{"compound": "lanthanum nickel silicide La3NiSi3", "space_group": "Imm2", "system": "(101) slab, top layer La, then Ni", "method": "DFT-r2SCAN", "work function [eV]": 2.8}
{"compound": "KNbH2Cl8", "space_group": "P-1", "method": "r2SCAN+rVV10", "mean Bader charge (K) [e]": 0.88, "mean Bader charge (Nb) [e]": 2.47, "mean Bader charge (H) [e]": 0.36, "mean Bader charge (Cl) [e]": -0.51}
{"compound": "holmium sulfide HoS", "space_group": "Fm-3m", "method": "anisotropic Eliashberg theory in r2SCAN", "superconducting temperature by anisotropic Eliashberg theory in r2SCAN [K]": 3.9}
{"compound": "Sb2SSeI2", "space_group": "Pm", "method": "TASK", "hole mass (harmonic mean over directions) [m_e]": 1.294}
{"compound": "Ca3La2Pd2 intermetallic", "space_group": "C2/m", "method": "DFT-r2SCAN", "nearest neighbours (La–Pd) [Å]": 2.87, "nearest neighbours (Ca–Pd) [Å]": 3.03}
{"compound": "C10H6As4O4", "space_group": "Fmmm", "method": "HSE06+D3(BJ)", "formation energy [eV/atom]": -0.1}
{"compound": "CuAlSi2As4", "space_group": "I-4", "system": "start: r²SCAN", "method": "G₀W₀@r2SCAN", "least direct gap by G0W0 from r2SCAN [eV]": 1.43, "excess of the least direct gap over the band gap by G0W0 from r2SCAN [eV]": 0.00}
{"compound": "PtB", "space_group": "P-3m1", "system": "(01-11) surface, ending in B over Pt", "method": "DFT-r2SCAN", "work function [eV]": 5.0}
{"compound": "zirconium zinc silicide Zr2ZnSi", "space_group": "Amm2", "method": "DFT-r2SCAN", "absorption of a small sphere in water (400 to 700 nm) [μm²/μm³]": 15, "absorption of a small sphere in water (700 to 1350 nm) [μm²/μm³]": 6.0}
{"compound": "tantalum sulfide TaS3", "space_group": "P21/m", "system": "at 600 K", "method": "r2SCAN+rVV10", "frequency below which heat is carried in 100 nm grains (50%) [cm-1]": 45, "frequency below which heat is carried in 100 nm grains (90%) [cm-1]": 221}
{"compound": "YCuSi", "space_group": "I41md", "method": "DFT-r2SCAN", "resistivity times mean free path along worst axis [×10⁻¹⁶ Ω m²]": 15.8}
{"compound": "LaY5In3 intermetallic", "space_group": "P63/mcm", "method": "DFT-r2SCAN", "electrons per atom (filled shells, In 5s)": 1.2, "band centre from the Fermi level (filled shells, In 5s) [eV]": -5.59, "electrons per atom (filled shells, In 5p)": 2.6, "band centre from the Fermi level (filled shells, In 5p) [eV]": -1.55}
{"compound": "In3Ga8Al3 intermetallic", "space_group": "Immm", "method": "DFT-r2SCAN", "states at the Fermi level [per eV per atom]": 0.33}
{"compound": "41.8Ta2O5–25.5HfO2–25.5ZrO2–7.1SiO2 glass (mol%)", "method": "r2SCAN+rVV10", "remark": "a learned potential made the glass", "mean Born charge (Hf) [e]": 5.25, "mean Born charge (O) [e]": -2.44, "mean Born charge (Si) [e]": 3.84, "mean Born charge (Ta) [e]": 5.94, "mean Born charge (Zr) [e]": 5.36}
{"compound": "GaN(000-1)–IrGa interface", "method": "DFT-r2SCAN", "interface energy [J/m²]": 1.51}
{"compound": "CuAu-ordered Ga2SbAs", "space_group": "P-4m2", "system": "neutral Ga vacancy, Ga-rich", "method": "r2SCAN+rVV10", "unrelaxed formation energy [eV]": 3.07}
{"compound": "yttrium scandium molybdenum carbide YScMo2C3", "space_group": "Cm", "method": "DFT-r2SCAN", "mean Bader charge (Y) [e]": 1.71, "mean Bader charge (Sc) [e]": 1.68, "mean Bader charge (Mo) [e]": 0.90, "mean Bader charge (C) [e]": -1.73}
{"compound": "wurtzite InAs", "system": "Mg atom occupying an In lattice site (MgIn)", "method": "the study of a defect (r2SCAN, against HSE06's band edges)", "defect's formation energy in mid-gap, under the growth that favours it [eV]": 0.57}
{"compound": "Ba2Ag3Ga intermetallic", "space_group": "Imm2", "method": "DFT-r2SCAN", "field gradient Vzz (Ba) [×10²¹ V/m²]": -4.55, "field gradient's asymmetry (Ba)": 0.24, "quadrupole coupling size (Ba) [MHz]": 26.0, "highest NQR line (Ba) [MHz]": 13.1, "field gradient Vzz (Ga) [×10²¹ V/m²]": 3.71, "field gradient's asymmetry (Ga)": 0.21}
{"compound": "C4H7N3O2S", "space_group": "P2/c", "method": "r2SCAN+rVV10", "energy above hull [meV/atom]": 61, "cohesive energy [eV/atom]": 4.59, "density [g/cm³]": 1.71}
{"compound": "zirconium platinum antimonide ZrPtSb", "space_group": "Pnma", "method": "DFT-r2SCAN", "mean interband ε2 from 800 to 2500 nm": 25}
{"compound": "barium lead iridium germanide BaPbIrGe2", "space_group": "I4mm", "method": "SevenNet-l3i5 (machine-learned potential)", "lowest optical phonon at the zone centre (negative if imaginary) [cm⁻¹]": 36.83}
{"compound": "cesium protactinium fluoride CsPaF6", "space_group": "R-3", "method": "DFT-r2SCAN", "rms displacement along one axis at 298 K (Cs) [Å]": 0.183, "rms displacement along one axis at 298 K (Pa) [Å]": 0.169, "rms displacement along one axis at 298 K (F) [Å]": 0.214}
{"compound": "80SiO2–14.3B2O3–5.7ZrO2 glass (mol%)", "method": "DFT-r2SCAN", "remark": "a learned potential made the glass", "static dielectric constant": 3.97}